amorphous Si2N2O, O vacancy, mean over sites by HSE06 (remark: this method failed its lab check in oxides; a learned potential made the glass) => (2+/+) CTL below the CBM 3.78 eV, (+/0) CTL above the VBM 0.73 eV, (+/0) CTL below the CBM 3.95 eV
CdZn3Se4 (Amm2), In on Cd's site by r2SCAN+rVV10 with HSE06 band edges => (+/0) CTL below the CBM 0.02 eV